Computed values

When Dy3Mn3Ga2Si in P-62m is calculated with r2SCAN meta-GGA (remark: metallic, and in good metals electrons carry most of the heat), the ratio of bulk to shear moduli (K/G) is 1.44, the longitudinal sound velocity is 4.45 km s⁻¹, the speed of sound (transverse waves) is 2.67 km s⁻¹, the average acoustic velocity is 2.96 km s⁻¹, the TD is 325 K and the κ_min is 0.74 W/mK. We ran r2SCAN meta-GGA on Mg6Sn2Ge in P-3m1 and found that its ratio of bulk to shear moduli (K/G) is 1.24, its longitudinal sound velocity is 5.41 km s⁻¹, its speed of sound (transverse waves) is 3.37 km s⁻¹, its average acoustic velocity is 3.72 km s⁻¹, its TD is 382 K and its κ_min is 0.81 W/mK. When ScHf4P5 in R-3m is calculated with r2SCAN meta-GGA (remark: metallic, and in good metals electrons carry most of the heat), the ratio of bulk to shear moduli (K/G) is 1.67, the longitudinal sound velocity is 5.46 km s⁻¹, the speed of sound (transverse waves) is 3.15 km s⁻¹, the average acoustic velocity is 3.50 km s⁻¹, the TD is 397 K and the κ_min is 0.95 W/mK. We ran r2SCAN meta-GGA on HoNiGa4 in Cmcm (remark: metallic, and in good metals electrons carry most of the heat) and found that its ratio of bulk to shear moduli (K/G) is 1.88, its longitudinal sound velocity is 4.54 km s⁻¹, its speed of sound (transverse waves) is 2.53 km s⁻¹, its average acoustic velocity is 2.82 km s⁻¹, its TD is 329 K and its κ_min is 0.82 W/mK. We ran r2SCAN meta-GGA on YZrS in P4/nmm (remark: metallic, and in good metals electrons carry most of the heat) and found that its ratio of bulk to shear moduli (K/G) is 1.79, its longitudinal sound velocity is 5.46 km s⁻¹, its speed of sound (transverse waves) is 3.09 km s⁻¹, its average acoustic velocity is 3.44 km s⁻¹, its TD is 361 K and its κ_min is 0.81 W/mK. We ran r2SCAN meta-GGA on Ca3Rh2As4 in C2/m (remark: metallic, and in good metals electrons carry most of the heat) and found that its ratio of bulk to shear moduli (K/G) is 2.98, its longitudinal sound velocity is 4.06 km s⁻¹, its speed of sound (transverse waves) is 1.95 km s⁻¹, its average acoustic velocity is 2.20 km s⁻¹, its TD is 238 K and its κ_min is 0.59 W/mK. We ran r2SCAN meta-GGA on Ni8Te in I4/mmm (remark: metallic, and in good metals electrons carry most of the heat) and found that its ratio of bulk to shear moduli (K/G) is 2.44, its longitudinal sound velocity is 5.51 km s⁻¹, its speed of sound (transverse waves) is 2.84 km s⁻¹, its average acoustic velocity is 3.18 km s⁻¹, its TD is 419 K and its κ_min is 1.2 W/mK. We ran r2SCAN meta-GGA on BaSc4Zn5 in P4/mmm (remark: metallic, and in good metals electrons carry most of the heat) and found that its ratio of bulk to shear moduli (K/G) is 1.68, its longitudinal sound velocity is 4.70 km s⁻¹, its speed of sound (transverse waves) is 2.71 km s⁻¹, its average acoustic velocity is 3.01 km s⁻¹, its TD is 326 K and its κ_min is 0.75 W/mK.